crystal; symmetry; method; unit cell volume [Å³]; number of formula units Z
tetragonal Ba₂HFCl₂; #115; r²SCAN; 139.9; 1